Calculated properties

Calculations on Zr₅C₄N (R-3m) with DFT-r2SCAN yield a superconducting gap parameter Δ of 0.056 meV, a λL of 59 nm, a coherence length of 1800 nm, a Sommerfeld constant γ including the electron-phonon factor (1 + λ) of 5.6 mJ/(K² mol of formula units), a DOS at EF summed over both spin channels of 0.17 per eV per atom and an ωp of 3.9 eV.

With PBEsol + SOC, we obtain for YScPt₂Ga₂ (P-3m1) a superconducting gap parameter Δ of 0.20 meV, a superconducting gap spread of 30 %, a λL of 53 nm, a coherence length of 380 nm, a Sommerfeld constant γ including the electron-phonon factor (1 + λ) of 10 mJ/(K² mol of formula units) and a DOS at EF summed over both spin channels of 0.46 per eV per atom.